* Ag₂GeS₃ [Cmc2₁, no. 36]: GGA-PBEsol cell volume V 519.1 Å³, number of atoms in the cell 24
* Ga₅N₂P₂As [R3m, no. 160]: MACE-MPA-0 (machine-learned potential) cell volume V (hexagonal axes, 30 atoms) 529.6 Å³
* YHfZr [P3m1, no. 156]: SevenNet-l3i5 (machine-learned potential) cell volume V (3 atoms) 77.98 Å³
* ReAl₂ [I4/mmm, no. 139]: r²SCAN cell volume V 86.28 Å³, number of atoms in the cell 6
* Lu2GeO5 [C2/c]: r²SCAN cell volume V (Z = 8) 864.0 Å³
* Zr₂GeSiO₈ [I4̄, no. 82]: AM05 cell volume V 242.6 Å³, number of atoms in the cell 24, volume per atom 10.11 Å³
* Mg₃Y₂LuIr₂Au [Amm2, no. 38]: PET-MAD-S 1.6 (machine-learned potential) cell volume V 371.2 Å³, number of formula units Z 2
* HfCu2Au8 [C2/m]: r²SCAN cell volume V 367.0 Å³, number of formula units Z 2
* Na3PaPu3Te8 [R-3m]: r2SCAN+rVV10 cell volume V (hexagonal axes, 45 atoms) 1543 Å³, volume per atom 34.30 Å³
* NbCu₃ [Fm3̄m, no. 225]: TM cell volume V 208.0 Å³, number of formula units Z 4, volume per atom 13.00 Å³
* Al₂O₂Se [I4/mmm, no. 139]: MACE-MPA-0 (machine-learned potential) cell volume V 124.5 Å³, number of atoms in the cell 10
* Ca₃PdAg₂ [P4/mmm, no. 123]: MS2 cell volume V 143.2 Å³, number of atoms in the cell 6
* BaAgP [P6₃/mmc, no. 194]: GGA-PBEsol cell volume V 150.2 Å³, number of formula units Z 2, volume per atom 25.04 Å³
* ZrNb₃C₂N₂ [Pmmm, no. 47]: PET-OMAD-S (machine-learned potential) cell volume V (Z = 1) 88.79 Å³
* MgTl₂SiTe₄ [I4̄2m, no. 121]: PET-OMat-S (machine-learned potential) cell volume V (16 atoms) 527.3 Å³
* BaSrRu₂O₆ [Amm2, no. 38]: GGA-PBEsol cell volume V 250.1 Å³, number of atoms in the cell 20
* ReAlPb [I4mm, no. 107]: r2SCANh cell volume V (6 atoms) 104.1 Å³
* ZnTiF6 [R-3]: PET-MAD-S 1.6 (machine-learned potential) cell volume V (hexagonal axes, Z = 3) 310.2 Å³
* GdFe4As12 [Im-3]: PBE+U cell volume V 580.4 Å³, number of atoms in the cell 34
* diaspore-type HScO₂: MACE-MPA-0 (machine-learned potential) cell volume V (16 atoms) 160.3 Å³, volume per atom 10.02 Å³
* Lu5Y5Ni4Pt4Cu2Pb2Sb8 [I-4]: r²SCAN cell volume V (120 atoms) 2664 Å³, volume per atom 22.20 Å³
* Fr₅CuO₂Te [P4/mmm, no. 123]: PET-MAD-S 1.6 (machine-learned potential) cell volume V (Z = 1) 350.4 Å³
* Rb2AmBr6 [C2/m]: r2SCAN+rVV10 cell volume V (18 atoms) 619.7 Å³, volume per atom 34.43 Å³
* W₂S₃Se [Cm, no. 8]: PBE+D3(BJ) cell volume V 215.5 Å³, number of atoms in the cell 12, volume per atom 17.96 Å³
* zinc-blende aluminum phosphide [F4̄3m, no. 216]: GGA-PBEsol cell volume V 163.8 Å³, number of formula units Z 4, volume per atom 20.47 Å³
* ZrPdAuIn [P4mm, no. 99]: PET-OMat-S (machine-learned potential) cell volume V (4 atoms) 79.21 Å³
* Na2Ba4Ru2O11 [Amm2]: r²SCAN cell volume V 579.9 Å³, number of formula units Z 2
* BaHgAsF [P4/nmm]: GGA-PBEsol cell volume V 179.9 Å³, number of formula units Z 2, volume per atom 22.49 Å³
* D022-type trinickel aluminide: r²SCAN cell volume V (8 atoms) 87.98 Å³
* Ni₂GeMoRe₂O₁₄ [P3̄1c, no. 163]: r2SCAN+U+rVV10 cell volume V 499.2 Å³, number of formula units Z 2
* NaBiF₆ (sodium hexafluorobismuthate) [R3̄, no. 148]: r²SCAN cell volume V (hexagonal axes, Z = 3) 376.1 Å³
* BaAl₂H₈ (barium tetrahydroaluminate) [R3̄m, no. 166]: r²SCAN cell volume V (hexagonal axes, 33 atoms) 434.9 Å³, volume per atom 13.18 Å³